Formula & Space group & Method & net magnetic moment μ [Bohr magnetons per atom] & measured \\
\hline
Zr5Si3N & P6_3/mcm, hexagonal & r²SCAN & 0.00 & - \\
Sc24In7AsS48 & R3 & r2SCANh & 0.00 & - \\
Sr3HfV2O9 & C2, monoclinic & r2SCAN+U & 0.00 & - \\
SrSe3 & Aea2, orthorhombic & r2SCAN+rVV10 & 0.00 & - \\
CsCoUSe3 & P2_1/m, monoclinic & r2SCAN+rVV10 & 0.00 & - \\
Cr3RhIr2 & Imma, orthorhombic & r²SCAN & 0.00 & - \\
CeHf2N4 & Pnma, orthorhombic & r2SCAN+rVV10 & 0.00 & - \\
D019 Mn3Ge & - & PBEsol & 1.10 & Mn3Ge (D0_22, I4/mmm): saturation moment per atom = 0.23 μB (298 K, composition Mn3.4Ge) \\